First-principles data

r²SCAN+rVV10 predicts that orthorhombic CsCaI3 (Pnma) has a vibrational entropy (50 K) of 78.0 J/(mol K), a vibrational entropy (100 K) of 146.0 J/(mol K), a vibrational entropy (200 K) of 226.0 J/(mol K), a vibrational entropy (298 K) of 274.5 J/(mol K), a vibrational entropy (600 K) of 361.0 J/(mol K) and a vibrational entropy (1000 K) of 424.5 J/(mol K).
r2SCAN predicts that Y2S3 (No. 62) has a vibrational entropy (50 K) of 10.0 J/(mol K), a vibrational entropy (100 K) of 40.5 J/(mol K), a vibrational entropy (200 K) of 101.0 J/(mol K), a vibrational entropy (298 K) of 144.5 J/(mol K), a vibrational entropy (600 K) of 228.0 J/(mol K) and a vibrational entropy (1000 K) of 290.5 J/(mol K).
r²SCAN+rVV10 gives Ba3SnTeS4 (No. 63) a vibrational entropy (50 K) of 72.0 J/(mol K), a vibrational entropy (100 K) of 168.3 J/(mol K), a vibrational entropy (200 K) of 296.1 J/(mol K), a vibrational entropy (298 K) of 378.9 J/(mol K), a vibrational entropy (600 K) of 531.0 J/(mol K) and a vibrational entropy (1000 K) of 644.4 J/(mol K).
r2SCAN predicts that AgMgIrF6 (No. 163) has a vibrational entropy (50 K) of 29.7 J/(mol K), a vibrational entropy (100 K) of 77.4 J/(mol K), a vibrational entropy (200 K) of 165.6 J/(mol K), a vibrational entropy (298 K) of 234.9 J/(mol K), a vibrational entropy (600 K) of 377.1 J/(mol K) and a vibrational entropy (1000 K) of 487.8 J/(mol K).
r2SCAN gives monoclinic Ga2S3 (No. 9) a vibrational entropy (50 K) of 14.0 J/(mol K), a vibrational entropy (100 K) of 43.5 J/(mol K), a vibrational entropy (200 K) of 99.0 J/(mol K), a vibrational entropy (298 K) of 140.5 J/(mol K), a vibrational entropy (600 K) of 222.0 J/(mol K) and a vibrational entropy (1000 K) of 284.5 J/(mol K). As measured, it has a standard entropy of 139.8 J/(mol K) (298 K).
r2SCAN gives Ba2RhTaO6 (No. 194) a vibrational entropy (50 K) of 19 J/(mol K), a vibrational entropy (100 K) of 66 J/(mol K), a vibrational entropy (200 K) of 157 J/(mol K), a vibrational entropy (298 K) of 230 J/(mol K), a vibrational entropy (600 K) of 384 J/(mol K) and a vibrational entropy (1000 K) of 506 J/(mol K).
r²SCAN+rVV10 gives Rb2MnS2 (Ibam) a vibrational entropy (50 K) of 32.5 J/(mol K), a vibrational entropy (100 K) of 81.0 J/(mol K), a vibrational entropy (200 K) of 150.5 J/(mol K), a vibrational entropy (298 K) of 196.5 J/(mol K), a vibrational entropy (600 K) of 281.5 J/(mol K) and a vibrational entropy (1000 K) of 344.5 J/(mol K).
r²SCAN+rVV10 gives Tl2PaBr6 (No. 14) a vibrational entropy (50 K) of 137.7 J/(mol K), a vibrational entropy (100 K) of 258.3 J/(mol K), a vibrational entropy (200 K) of 402.3 J/(mol K), a vibrational entropy (298 K) of 489.6 J/(mol K), a vibrational entropy (600 K) of 644.4 J/(mol K) and a vibrational entropy (1000 K) of 758.7 J/(mol K).